Computed values

With r2SCAN meta-GGA, we obtain for Sr2PdIn2 (C2/m) a states at the Fermi level per eV per atom of its element (Sr 4d) of 0.42, a states at the Fermi level per eV per atom of its element (Pd 4d) of 0.18, a states at the Fermi level per eV per atom of its element (In 5s) of 0.037 and a states at the Fermi level per eV per atom of its element (In 5p) of 0.68.
With r2SCAN meta-GGA, we obtain for La3Pd3Al8 (Immm) a states at the Fermi level per eV per atom of its element (La 5d) of 0.78, a states at the Fermi level per eV per atom of its element (La 4f) of 0.050, a states at the Fermi level per eV per atom of its element (Pd 4d) of 0.13 and a states at the Fermi level per eV per atom of its element (Al 3p) of 0.23.
Calculations on CaPtAs (I4_1md) with r2SCAN meta-GGA yield a states at the Fermi level per eV per atom of its element (Ca 3d) of 0.15, a states at the Fermi level per eV per atom of its element (Pt 5d) of 0.27, a states at the Fermi level per eV per atom of its element (As 4s) of 0.021 and a states at the Fermi level per eV per atom of its element (As 4p) of 0.37.
With r2SCAN meta-GGA, we obtain for HfZrTiNi3PdAs4 (Pm) a states at the Fermi level per eV per atom of its element (As 4p) of 0.062.